PET-OMat-S (machine-learned potential) run on AgNiPdSn in P3m1 finished: unit cell volume (4 atoms) = 69.42 Å³
DFT (r2SCAN) run on Sr3N2 in #71 finished: unit cell volume = 244.2 Å³, number of formula units Z = 2, volume per atom = 24.42 Å³
SevenNet-l3i5 (machine-learned potential) run on Ti2CaBaO6 in #99 finished: unit cell volume = 127.6 Å³, number of formula units Z = 1
PET-OMat-S (machine-learned potential) run on Nb2C in #164 finished: unit cell volume = 42.91 Å³, number of atoms in the cell = 3
hybrid DFT (HSE06) run on ZnYLiO3 in #156 finished: unit cell volume = 76.98 Å³, number of atoms in the cell = 6
SevenNet-0 (machine-learned potential) run on In2PAs in #156 finished: unit cell volume = 222.7 Å³, number of formula units Z = 2
SevenNet-0 (machine-learned potential) run on L12 Cu3Pt finished: unit cell volume (4 atoms) = 51.42 Å³, volume per atom = 12.86 Å³
PBE+D3 run on CuMgPBr in #123 finished: unit cell volume = 75.13 Å³, number of atoms in the cell = 4